Calculated properties

We ran SevenNet-0 (machine-learned potential) on LaAgAuGa2 in P4/nmm and found that its cell volume V (10 atoms) is 217.1 Å³ and its volume per atom is 21.71 Å³.